Calculated properties

formula	space group	method	result
Hf3ZrO8	I-42m	HSEsol	total spin moment 0.00 μB per formula unit
C22H36MnN6O12	P-1	r2SCAN+rVV10	magnetic moment 5.00 μB/formula unit
SrTa4O11	P6322	r²SCAN	total spin moment 0.00 μB per formula unit
Ba3SeO6	R-3	r²SCAN	magnetic moment 0.00 μB per formula unit